First-principles data

Compound & Space group & Functional & Result \\
\hline
V$_{2}$Pt$_{3}$S$_{4}$Se$_{6}$ & P3m1 & r2SCAN+D3(BJ) & unit cell volume (15 atoms) 300.2 Å³ \\
Ba$_{2}$Pt$_{3}$CuSi$_{4}$ & P-4m2 & r2SCAN & unit cell volume 195.4 Å³; number of atoms in the cell 10; volume per atom 19.54 Å³ \\
PtIn$_{2}$ & Fm-3m & PBE & unit-cell volume 275.3 Å³; number of formula units Z 4 \\
Mo$_{3}$Ru$_{4}$Co & Cmm2 & MACE-MPA-0 (machine-learned potential) & volume of the conventional unit cell (16 atoms) 227.6 Å³ \\